First-principles data

a fit to the RPA's screening (on r²SCAN's bands) predicts that BiAsO4 in C2/c, monoclinic has a screening wavenumber of 1.44 Å⁻¹.

a fit to the RPA's screening (on r²SCAN's bands) gives Zn2SiO4 in I-42d, tetragonal a screening wavenumber of 1.43 Å⁻¹.

a fit to the RPA's screening (on r²SCAN's bands) gives GaCuSi2As4 in I-4, tetragonal a screening wavenumber of 1.22 Å⁻¹.

a fit to the RPA's screening (on r²SCAN's bands) gives SiSe in Pmna a screening wavenumber of 1.14 Å⁻¹.

a fit to the RPA's screening (on r²SCAN's bands) gives Ta4K3RbO12 in P4/mmm, tetragonal a screening wavenumber of 1.39 Å⁻¹.

a fit to the RPA's screening (on r²SCAN's bands) predicts that chalcopyrite AlAgTe2 has a screening wavenumber of 1.16 Å⁻¹.

a fit to the RPA's screening (on r²SCAN's bands) predicts that PbGe4Te5 in R3m has a screening wavenumber of 1.18 Å⁻¹.

a fit to the RPA's screening (on r²SCAN's bands) predicts that TiMgN2 in R-3m, rhombohedral has a screening wavenumber of 1.45 Å⁻¹.